Calculated properties

r²SCAN+rVV10 shifted to the HSE06 gap predicts that KNa5Se3 (Cmcm, no. 63) has a refractive index at 589 nm (along a) of 2.04, a refractive index at 589 nm (along b) of 2.05 and a refractive index at 589 nm (along c) of 2.05. r²SCAN + spin-orbit coupling gives holes in WMoO6 (Amm2) a Seebeck coefficient at 300 K (doping 1e+18 per cm³) of 727 μV/K, a Seebeck coefficient at 300 K (doping 1e+19 per cm³) of 528 μV/K, a Seebeck coefficient at 300 K (doping 1e+20 per cm³) of 330 μV/K and a Seebeck coefficient at 300 K (doping 1e+21 per cm³) of 136 μV/K. DFT (r2SCAN) gives InAlIrO6 (P-31c, no. 163) a largest spin moment within a sphere of 1.04 μB. DFT (r2SCAN) gives RuO2 (ruthenium dioxide) (P4_2/mnm, no. 136) a states at the Fermi level of 0.38 per eV per atom.